[HSE06 hybrid DFT] cubic Ge(110) covered by cubic Si(110), coincidence cell 3 (remark: this method missed its lab check): conduction band lineup (Si measured from Ge) = -0.49 eV; vs expt.: the interface of Si with Ge: conduction band offset 0.24 eV (in size, 298 K, n-Ge on p-Si heterojunction, capacitance-voltage)